Simulation summary

La4Ge3Si [Pmm2]; DFT (r2SCAN); cell volume: 213.9 Å³; number of formula units Z: 1
Y2SbTe [C2/m]; hybrid DFT (HSE06); cell volume: 234.8 Å³; number of formula units Z: 2
Ru6HfGe4 [P-6m2]; vdW-DF2; cell volume: 182.2 Å³; number of atoms in the cell: 11
Zn4SSeTe2 [P4/mmm]; DFT-PBE; cell volume: 170.2 Å³; number of formula units Z: 1